Computed values

Li<sub>2</sub>La<sub>2</sub>Si<sub>3</sub> (Cmcm)
functional: PET-MAD-S 1.6 (machine-learned potential)
formation energy from the elements: -0.69 eV/atom

In<sub>2</sub>TeSe (Cm), freestanding sheet, 2L
functional: PET-OMat-S+D3(BJ) (machine-learned potential)
energy of cleavage: 0.31 J m-2

calcium silicon nitride (I-42d)
functional: GGA-PBEsol
mass per unit volume: 3.36 g/cm3

KCd<sub>2</sub>Zn<sub>2</sub>Sb<sub>3</sub> (P6<sub>3</sub>/mmc)
functional: HSE
calculated E<sub>g</sub> (direct): 0.73 eV